{"compound": "CaCrO4", "space_group": "I41/amd", "method": "r2SCAN+rVV10", "shear modulus [GPa]": 31, "Young's modulus [GPa]": 83}
{"compound": "MgCuIn", "space_group": "P-62m", "method": "r2SCAN", "shear modulus [GPa]": 33.3, "Young's modulus [GPa]": 86.4, "Poisson's ratio σ": 0.30, "calculated density [g/cm3]": 6.20, "incompressibility K [GPa]": 69.7, "elastic anisotropy (universal index)": 0.49}
{"compound": "La3InTe2", "space_group": "Immm", "method": "r2SCAN+rVV10", "shear modulus [GPa]": 27.1, "Young's modulus [GPa]": 69.5, "Poisson's ratio σ": 0.28, "calculated density [g/cm3]": 6.34, "incompressibility K [GPa]": 53.5, "elastic anisotropy (universal index)": 3.1}
{"compound": "Fe7B3", "space_group": "P63mc, no. 186", "method": "PBEsol", "shear modulus [GPa]": 102, "Young's modulus [GPa]": 268}
{"compound": "Ca2Pd4GaGe3", "space_group": "P-4m2", "method": "r2SCAN", "shear modulus [GPa]": 25.3, "Young's modulus [GPa]": 70.0, "Poisson's ratio σ": 0.38, "calculated density [g/cm3]": 7.04, "incompressibility K [GPa]": 97.7, "elastic anisotropy (universal index)": 0.95}
{"compound": "AgSb2TeS3", "space_group": "R-3m, no. 166", "method": "r2SCAN+rVV10", "shear modulus [GPa]": 13.0, "Young's modulus [GPa]": 36.2, "Poisson's ratio σ": 0.39, "calculated density [g/cm3]": 5.32, "incompressibility K [GPa]": 55.8, "elastic anisotropy (universal index)": 1.1}
{"compound": "MoSi2-type Ti2Zn", "space_group": "I4/mmm", "method": "r2SCAN", "shear modulus [GPa]": 59.8, "Young's modulus [GPa]": 154, "Poisson's ratio σ": 0.29, "calculated density [g/cm3]": 5.55, "incompressibility K [GPa]": 122, "elastic anisotropy (universal index)": 3.7}
{"compound": "InSbTe3", "space_group": "Pnma, no. 62", "method": "r2SCAN+rVV10", "shear modulus [GPa]": 9.5, "Young's modulus [GPa]": 24.2, "Poisson's ratio σ": 0.28, "calculated density [g/cm3]": 5.90, "incompressibility K [GPa]": 16.7, "elastic anisotropy (universal index)": 2.1}
{"compound": "La4GeBiSe2", "space_group": "P2/m, no. 10", "method": "r2SCAN+rVV10", "shear modulus [GPa]": 36.3, "Young's modulus [GPa]": 91.3, "Poisson's ratio σ": 0.26, "calculated density [g/cm3]": 6.67, "incompressibility K [GPa]": 63.1, "elastic anisotropy (universal index)": 1.3}
{"compound": "Al2CoO4", "space_group": "Fd-3m, no. 227", "method": "r2SCAN+U", "shear modulus [GPa]": 100, "Young's modulus [GPa]": 260, "experiment": "Young's modulus 285 GPa (ceramic, 298 K, extrapolated to zero porosity)"}
{"compound": "Co3Fe13", "space_group": "P4/mmm, no. 123", "method": "r2SCAN", "shear modulus [GPa]": 89, "Young's modulus [GPa]": 232}
{"compound": "Al2Ga2Ba", "space_group": "I4/mmm, no. 139", "method": "r2SCAN", "shear modulus [GPa]": 31.6, "Young's modulus [GPa]": 79.2, "Poisson's ratio σ": 0.25, "calculated density [g/cm3]": 4.76, "incompressibility K [GPa]": 52.7, "elastic anisotropy (universal index)": 0.26}
{"compound": "PdAgO2", "space_group": "C2/m, no. 12", "method": "r2SCAN", "shear modulus [GPa]": 27.7, "Young's modulus [GPa]": 74.6, "Poisson's ratio σ": 0.35, "calculated density [g/cm3]": 7.52, "incompressibility K [GPa]": 46.2, "elastic anisotropy (universal index)": 10}
{"compound": "ZrRh7", "space_group": "Fm-3m", "method": "r2SCAN", "shear modulus [GPa]": 136, "Young's modulus [GPa]": 347, "Poisson's ratio σ": 0.27, "calculated density [g/cm3]": 11.7, "incompressibility K [GPa]": 252, "elastic anisotropy (universal index)": 0.41}
{"compound": "Ca3MoN3", "space_group": "P63/m", "method": "r2SCAN", "shear modulus [GPa]": 27, "Young's modulus [GPa]": 70}
{"compound": "ErPd2Si2", "space_group": "I4/mmm", "method": "r2SCAN", "shear modulus [GPa]": 56.9, "Young's modulus [GPa]": 151, "Poisson's ratio σ": 0.33, "calculated density [g/cm3]": 8.67, "incompressibility K [GPa]": 143, "elastic anisotropy (universal index)": 0.29}